Computed values

r2SCAN + spin-orbit coupling run on Li₂SnSe₃ (space group Cc, No. 9) finished: undoped Seebeck coefficient with scattering by density of states (900 K) = -821 μV/K